compound  space group  method  result
NaCr2S4  No. 10  DFT (PBE)  volume of the conventional unit cell (Z = 1) 140.3 Å³
MnFe2Ni9  No. 123  MEAM (force field)  unit cell volume 135.0 Å³; number of formula units Z 1; volume per atom 11.25 Å³
Ba3MnS5  No. 140  r²SCAN+rVV10  volume of the unit cell (36 atoms) 960.5 Å³
spinel cadmium chromium sulfide  -  PET-OMat-S (machine-learned potential)  unit-cell volume (56 atoms) 1098 Å³; volume per atom 19.61 Å³
Cu3Mn3O8  C2/m  DFT (r2SCAN)  cell volume 281.4 Å³; number of formula units Z 2
Zn2GeSe4  I-42m  DFT (r2SCAN)  cell volume V (14 atoms) 343.7 Å³
VMoIrCu  No. 47  WC  cell volume (Z = 1) 53.54 Å³; volume per atom 13.39 Å³
LaTaCoAu  No. 38  DFT (PBEsol)  unit cell volume 161.4 Å³; number of atoms in the cell 8
Rh(Se2O5)(SeO4)  No. 9  DFT (r2SCAN)  conventional cell volume (Z = 4) 727.0 Å³
Zr3GeO8  No. 12  PBE+rVV10L  cell volume 291.1 Å³; number of formula units Z 2
Sr6Bi3IBr2  No. 12  SevenNet-l3i5 (machine-learned potential)  cell volume V 921.7 Å³; number of atoms in the cell 24; volume per atom 38.41 Å³
antifluorite Be2Si  -  DFT (PBEsol)  volume of the unit cell 145.5 Å³; number of formula units Z 4